Calculated properties

monoclinic SbScSe₃ [P2₁/m, no. 11] by PBEsol -> volume of the conventional unit cell 264.6 Å³, number of formula units Z 2
trigonal B₂O₃ [P3₂, no. 145] by r²SCAN -> unit cell volume 441.0 Å³, number of formula units Z 12